Computed values

* In3AlP3As (P3m1), -2.25% biaxial strain in the (0001) plane: DFT-PBEsol m_e* 0.07 m0
* tetragonal ordered InP0.4As0.6 (No. 119): r²SCAN+D3(BJ)-ATM m_e* 0.04 m0
* monoclinic CdSiO3 (No. 14), under uniaxial strain of -2% in the [010] direction: HSEsol m_e* 0.38 m0
* NaScPb2O6 (R3): WC m_e* 0.41 m0
* trigonal RbKTeO3 (No. 147): DFT-r2SCAN m_e* 1.30 m0
* ScIn3AlN5 (Imm2): DFT-r2SCAN m_e* 0.16 m0
* monoclinic RbCuIrBr6 (No. 5): r²SCAN+rVV10 m_e* 9.70 m0
* triclinic Sc4Ti3O12 (No. 1): DFT-r2SCAN m_e* 4.50 m0
* ScGe3O6H3 (R3m): BLYP m_e* 0.91 m0
* rhombohedral Na2CaGeCl6 (No. 146): r²SCAN+rVV10 m_e* 2.50 m0
* triclinic C18H26Cl2N2 (No. 2): r²SCAN+rVV10 m_e* 8.50 m0
* tetragonal KNbO3 (No. 99), +2% equibiaxial strain in (110): DFT-HSE06 (remark: doubtful) m_e* 0.44 m0
* orthorhombic BaCu2O3 (No. 65): DFT-r2SCAN m_e* 2.20 m0
* monoclinic Rb2TlInO4 (No. 10): TM m_e* 0.28 m0
* hexagonal Ba3Sr3As2P4 (No. 189): r²SCAN+rVV10 m_e* 0.30 m0
* monoclinic RbNaTl2BrCl3 (No. 6): DFT-r2SCAN m_e* 0.78 m0
* triclinic TlFe2AuBr8 (No. 2): r²SCAN+U+rVV10 m_e* 21.00 m0
* trigonal Cs2TbDyS4 (No. 164): r²SCAN+rVV10 m_e* 0.49 m0
* rhombohedral MgScAlHfO6 (No. 146): DFT-HSE06 m_e* 1.71 m0
* triclinic NaCuHgSnSSe3 (No. 1): DFT-HSE06 m_e* 0.12 m0
* trigonal Sn4TiS4Se6 (No. 156): r²SCAN+D3(BJ) (remark: doubtful) m_e* 0.93 m0
* rhombohedral ordered Na0.5K0.5H (No. 160): DFT-PBEsol (remark: doubtful) m_e* 0.48 m0
* monoclinic InSbSeS2 (No. 11): r²SCAN+rVV10 m_e* 0.34 m0
* triclinic MgZn3Cd6S2Te8 (No. 1): DFT-PBEsol m_e* 0.08 m0